First-principles data

WC predicts that MgLu3O (space group Pm-3m) (on the lattice of MgLa3O) has an electronic DOS in a window of about ±0.2 eV centered on the Fermi energy of 0.841 states/eV per atom.
PBEsol gives a (100)-oriented CuPtSrAs₂ surface (space group P4/nmm) (4.3 Å film) (remark: doubtful) an electronic DOS in a window of about ±0.2 eV centered on the Fermi energy of 0.389 states/eV per atom.